Compound  Method  Result
LiNbO2 (0001)/Bi2Al4O9 (010)  r2SCAN+rVV10  interface separation energy 0.756 J/m²; shortest distance across the interface 1.96 Å; interface dipole Δ -0.949 eV
TaN (11-20) [P-6m2]/Nb5N6 (0001)  r2SCAN+rVV10  interface separation energy 3.12 J/m²; shortest distance across the interface 2.10 Å; work function of TaN minus that of Nb5N6 0.942 eV